First-principles data

According to GW (G0W0 from HSE06), Fe5O7 (space group Cm) has an energy separation between the spin-up and spin-down valence band maxima of 1.88 eV, an energy separation between the spin-up and spin-down conduction band minima of 0.08 eV, a Z_VBM of 0.66 and a Z_CBM of 0.71.